DFT results

formula & symmetry & method & result \\
\hline
YAuBi$_2$ intermetallic & I4/mmm, No. 139 & r2SCAN+rVV10 & energy above hull 85 meV/atom; cohesive energy 3.86 eV/atom; states at Fermi level 0.38 per eV per atom; unenhanced Sommerfeld coefficient 3.64 mJ/(mol K²); density 11.31 g/cm³; formation energy with spin-orbit coupling -0.531 eV/atom \\
V$_4$CP$_2$N & P$\bar{3}$m1, No. 164 & DFT-r2SCAN & energy above hull 78 meV/atom; cohesive energy 5.61 eV/atom; states at Fermi level 0.56 per eV per atom; unenhanced Sommerfeld coefficient 10.56 mJ/(mol K²); density 5.52 g/cm³ \\
Ba$_2$CaPd$_4$Bi$_3$ intermetallic & P$\bar{4}$m2, No. 115 & r2SCAN+rVV10 & energy above hull 31 meV/atom; cohesive energy 3.97 eV/atom; states at Fermi level 0.48 per eV per atom; unenhanced Sommerfeld coefficient 11.4 mJ/(mol K²); density 8.68 g/cm³; formation energy with spin-orbit coupling -0.726 eV/atom \\
Hf$_2$V$_3$Co intermetallic & R$\bar{3}$m, No. 166 & DFT-r2SCAN & energy above hull 0.0 meV/atom; cohesive energy 5.40 eV/atom; states at Fermi level 0.50 per eV per atom; unenhanced Sommerfeld coefficient 7.02 mJ/(mol K²); density 10.2 g/cm³; formation energy with spin-orbit coupling -0.157 eV/atom \\
MgHfNb$_2$N$_4$ (magnesium hafnium niobium nitride) & P2/m, No. 10 & DFT-r2SCAN & energy above hull 100 meV/atom; cohesive energy 6.43 eV/atom; states at Fermi level 0.34 per eV per atom; unenhanced Sommerfeld coefficient 6.40 mJ/(mol K²); density 8.58 g/cm³; formation energy with spin-orbit coupling -1.421 eV/atom \\
Ba$_3$Bi$_2$ThO$_9$ (barium bismuth thorium oxide) & P$\bar{3}$m1, No. 164 & DFT-r2SCAN & energy above hull 55 meV/atom; cohesive energy 5.31 eV/atom; states at Fermi level 0.03 per eV per atom; unenhanced Sommerfeld coefficient 0.9 mJ/(mol K²); density 7.64 g/cm³; formation energy with spin-orbit coupling -2.436 eV/atom \\
Ca5Al2Bi & I4/mcm & DFT-r2SCAN & energy above hull 26 meV/atom; cohesive energy 2.96 eV/atom; states at Fermi level 0.53 per eV per atom; unenhanced Sommerfeld coefficient 10.08 mJ/(mol K²); density 3.07 g/cm³; formation energy with spin-orbit coupling -0.466 eV/atom \\
Mg$_2$AgZn$_3$ intermetallic & R$\bar{3}$m, No. 166 & DFT-r2SCAN & energy above hull 0.0 meV/atom; cohesive energy 1.96 eV/atom; states at Fermi level 0.23 per eV per atom; unenhanced Sommerfeld coefficient 3.24 mJ/(mol K²); density 5.86 g/cm³ \\